Computed values

Cs2TiBr3I3 (space group R3m) | SevenNet-l3i5 (machine-learned potential) | conventional cell volume (hexagonal axes) 1135 Å³ | number of formula units Z 3
Pb2CN2BrCl (space group Cm) | PET-OMAD-S (machine-learned potential) | unit cell volume (Z = 2) 307.5 Å³
TiNi6Al (space group P-6m2) | r²SCAN | unit cell volume 89.60 Å³ | number of formula units Z 1
Sc3As2Se (space group Immm) | GGA-PBEsol | cell volume 237.0 Å³ | number of formula units Z 2 | volume per atom 19.75 Å³